Computed values

1. Al₄Cu₂Ni (Cmmm, #65): MACE-MPA-0 (machine-learned potential) volume of the conventional unit cell 195.5 Å³, number of atoms in the cell 14
2. Hf₃S₄SeTe (Cm, #8): vdW-DF3-opt2 unit-cell volume 431.9 Å³, number of formula units Z 2
3. P₂RuTa (Pmm2, #25): r2SCAN+rVV10 volume of the conventional unit cell (4 atoms) 57.87 Å³
4. hexagonal boron nitride: rev-vdW-DF2 unit-cell volume 35.97 Å³, number of formula units Z 2